Crystal	Space group	System	Theory	Result
B2 O6 Pt1 Sr1	R$\bar{3}$	-1.2% biaxial strain in the (0001) plane	HSE06+BSE	excitation energy of the lowest-lying bright excitonic state 3.738 eV
O4 Ru1	C2/c	-	G0W0+BSE	excitation energy of the lowest-lying bright excitonic state 3.742 eV
Br1 Cs1 O6 Pd1	P312	on the lattice of CsPdO6I	HSE06+BSE	excitation energy of the lowest-lying bright excitonic state 2.200 eV
H6 Li1 Na2 Rh1	P$\bar{3}$m1	-1.6% biaxial strain in the (0001) plane	HSE06+BSE	excitation energy of the lowest-lying bright excitonic state 3.590 eV; n(589 nm) with excitonic effects 2.081
H6 Pd1 Rb2	Fm$\bar{3}$m	-	HSE06+BSE	excitation energy of the lowest-lying bright excitonic state 3.837 eV; n(589 nm) with excitonic effects 1.971
NiCdF6	R-3	-2% uniaxial strain along [0001]	HSE06+BSE	excitation energy of the lowest-lying bright excitonic state 3.007 eV
Cs2 H4 Pd1	P4$_2$/mnm	+1.2% uniaxial strain along [001]	HSE06+BSE	excitation energy of the lowest-lying bright excitonic state 3.057 eV